DFT results

At the r2SCAN+rVV10 level, KZn4As2P (space group R-3m) shows a unit cell volume (hexagonal axes, 24 atoms) of 497.8 Å³ and a volume per atom of 20.74 Å³.
At the r²SCAN level, Pd2PtSn3 (space group Cmcm) shows a unit cell volume of 484.1 Å³ and a number of formula units Z of 4.
At the LDA level, CrB-type ScSi (space group Cmcm) shows a unit cell volume of 137.5 Å³ and a number of formula units Z of 4.
According to rev-vdW-DF2, rock-salt manganese monoxide (space group Fm-3m) has a unit cell volume of 85.04 Å³, a number of formula units Z of 4 and a volume per atom of 10.63 Å³.